Computed values

Formula, Space group, Functional, Cell volume [Å³], Number of formula units Z
tetragonal CdMgSe2, P4/mmm, SevenNet-0 (machine-learned potential), 90.24, 1